| Formula | Symmetry | Functional | Result |
|---|---|---|---|
| body-centered cubic potassium | - | LDA | cell volume (2 atoms) 127.1 Å³; volume per atom 63.54 Å³ |
| Ir2Lu5 | C2/c, No. 15 | PBEsol | unit-cell volume (28 atoms) 657.2 Å³ |